Calculated properties

* CuGa3P2Se2 [P-4m2], P 2p3/2 core-level photoemission: HSE06 binding energy from the valence band top 128.61 eV
* YAl7N8 [Cm], Y 3d5/2 core-level photoemission: HSE06 binding energy from the valence band top 152.29 eV
* pyrochlore Gd2Sn2O7, Sn 3d5/2 core-level photoemission: HSE06 binding energy from the valence band top 480.68 eV
* Ba5Nb4O15 [P-3m1], O 1s core level: HSE06 binding energy from the valence band top 526.20 eV
* wolframite-type GaTaO4, Ga 2p3/2 core-level photoemission: HSE06 binding energy from the valence band top 1111.71 eV
* CuNbN2 [R-3m], Cu 2p core level, reference: copper, in space group 225: r2SCAN binding energy from the valence band top 932.30 eV, binding energy shift -0.40 eV, initial state part of the shift -0.86 eV, screening part of the shift 0.45 eV
* Ba2VO(PO4)2 [C2/c], O 1s core-level photoemission: r2SCAN+U binding energy from the valence band top 530.16 eV
* β-Zn2V2O7, Zn 2p3/2 core-level photoemission: HSE06 binding energy from the valence band top 1016.14 eV
* PdSeO3 [P21/m], Se 3d5/2 core-level photoemission: HSE06 binding energy from the valence band top 56.26 eV
* Ba4ZrTi3O12 [I4mm], Zr 3d5/2 core-level photoemission: HSE06 binding energy from the valence band top 177.88 eV
* Zn4B6O12S [I-43m], O 1s core-level photoemission: HSE06 binding energy from the valence band top 527.94 eV